Computed values

PBEsol+DMFT predicts that V3WN4 in Pmm2 has a largest screened d-shell local moment in the paramagnetic phase of 0.099 Bohr magnetons, a largest instantaneous d-shell magnetic moment of 1.683 Bohr magnetons and an effective mass enhancement of 1.204.

PBEsol+DMFT gives Ti6IrBi in Pm-3 (at 6 GPa) a largest screened d-shell local moment in the paramagnetic phase of 0.197 Bohr magnetons, a largest instantaneous d-shell magnetic moment of 1.660 Bohr magnetons and an effective mass enhancement of 1.192.

PBEsol+DMFT gives Al6W2Ti in C222 (at p = 9 GPa) a largest screened d-shell local moment in the paramagnetic phase of 0.335 Bohr magnetons, a largest instantaneous d-shell magnetic moment of 1.674 Bohr magnetons and an effective mass enhancement of 1.114.

PBEsol+DMFT predicts that MoP (molybdenum monophosphide) in Cmcm has a largest screened d-shell local moment in the paramagnetic phase of 0.083 Bohr magnetons, a largest instantaneous d-shell magnetic moment of 1.735 Bohr magnetons and an effective mass enhancement of 1.101.

PBEsol+DMFT predicts that Cl substituting for O (site 3 of 4) in Ca3Mn2O7 in Cmc21 (1 in 28) (remark: not the ground state) has a largest screened d-shell local moment in the paramagnetic phase of 3.094 Bohr magnetons and a largest instantaneous d-shell magnetic moment of 3.293 Bohr magnetons.

PBEsol+DMFT predicts that the point defect W_V (8-fold site) in Mn4V3Si in R-3m (1-in-12 replacement) has a largest screened d-shell local moment in the paramagnetic phase of 0.292 Bohr magnetons and a largest instantaneous d-shell magnetic moment of 1.892 Bohr magnetons.

PBEsol+DMFT predicts that Cu2AgNi3O6 in C2/m has a largest screened d-shell local moment in the paramagnetic phase of 1.829 Bohr magnetons and a largest instantaneous d-shell magnetic moment of 1.884 Bohr magnetons.

PBEsol+DMFT gives NiPd2Fe3 in Imma (under biaxial strain of -0.8% in the (001) plane) a largest screened d-shell local moment in the paramagnetic phase of 2.587 Bohr magnetons and a largest instantaneous d-shell magnetic moment of 2.791 Bohr magnetons.